First-principles data

DFT (r2SCAN) run on NdNiC (P4_2/mmc) (remark: 4f moments left out) finished: magnetic moment per formula unit = 0.00 μB
r²SCAN+U+rVV10 run on MnBr2Cl2 (C2/c) finished: magnetic moment per formula unit = 0.00 μB
DFT (r2SCAN) run on VP2O7 (I2_12_12_1) finished: magnetic moment per formula unit = 0.00 μB
rVV10 run on CeCu2Si2 (I4/mmm) finished: magnetic moment per formula unit = 0.00 μB
DFT (PBE) run on Zr3Co8Al (R3m) finished: magnetic moment per formula unit = 5.22 μB
r²SCAN+rVV10 run on NbV2Se2 (I4/mmm) (remark: the magnetic order is undecided) finished: magnetic moment per formula unit = 0.00 μB
DFT (r2SCAN) run on B2 LuZn (Pm-3m) finished: magnetic moment per formula unit = 0.00 μB
r²SCAN+D3 run on KOs2O6 (Fd-3m) (remark: in its own antiferromagnetic order) finished: magnetic moment per formula unit = 0.00 μB
DFT (r2SCAN) run on Ba3AmRu2O9 (P63/mmc) finished: magnetic moment per formula unit = 1.00 μB
DFT (r2SCAN) run on Na4Mn3USe8 (R-3m) finished: magnetic moment per formula unit = 0.00 μB
r²SCAN+rVV10 run on CsBeBN2 (Cc) finished: magnetic moment per formula unit = 0.00 μB
r²SCAN+rVV10 run on BaAg2SiSe4 (I-42m) finished: magnetic moment per formula unit = 0.00 μB
DFT (r2SCAN) run on Ba6AgInN2 (P-6m2) finished: magnetic moment per formula unit = 0.00 μB
PBEsol+U+SOC run on UTi2O6 (C2/m) finished: magnetic moment per formula unit = 1.63 μB
HSEsol run on Sr2SiSe4 (P2_1/m) finished: magnetic moment per formula unit = 0.00 μB
r²SCAN+rVV10 run on HgTi2Si2N5 (R-3m) finished: magnetic moment per formula unit = 0.00 μB